Calculations on the Mössbauer hyperfine parameters of 237Np in trigonal Br6MnNpRb (P-31c) with r2SCAN meta-GGA yield an isomer shift against NpAl2 (Np) of 28 mm/s.